DFT-r2SCAN run on CrRu6Ga5 (Cmmm), 99Ru Mössbauer spectrum finished: average Mössbauer isomer shift (IS) referenced to ruthenium metal = -0.50 mm/s
DFT-r2SCAN run on Ru6SiP3 (P21/m), 99Ru Mössbauer spectrum finished: average Mössbauer isomer shift (IS) referenced to ruthenium metal = -0.50 mm/s
DFT-r2SCAN run on Ca2Ru3RhSi4 (P-4m2), 99Ru Mössbauer spectrum finished: average Mössbauer isomer shift (IS) referenced to ruthenium metal = -0.31 mm/s
DFT-r2SCAN run on monoclinic Sc₂Ru₃Ga₂ (C2/m), 99Ru Mössbauer resonance finished: average Mössbauer isomer shift (IS) referenced to ruthenium metal = -0.31 mm/s